First-principles data

HSE06 predicts that electrons as charge carriers in hexagonal AgTmSi (P-62m) has a thermoelectric power (TEP) at 600 K with doping of 1e+18 per cubic centimetre of -17 μV K⁻¹, a thermoelectric power (TEP) at 600 K with doping of 1e+19 per cubic centimetre of -18 μV K⁻¹, a thermoelectric power (TEP) at 600 K with doping of 1e+20 per cubic centimetre of -22 μV K⁻¹ and a thermoelectric power (TEP) at 600 K with doping of 1e+21 per cubic centimetre of -30 μV K⁻¹.

r²SCAN+SOC predicts that holes in LiBrO4·3H2O (P63mc) has a thermoelectric power (TEP) at 600 K with doping of 1e+18 per cubic centimetre of 779 μV K⁻¹, a thermoelectric power (TEP) at 600 K with doping of 1e+19 per cubic centimetre of 581 μV K⁻¹, a thermoelectric power (TEP) at 600 K with doping of 1e+20 per cubic centimetre of 382 μV K⁻¹ and a thermoelectric power (TEP) at 600 K with doping of 1e+21 per cubic centimetre of 187 μV K⁻¹.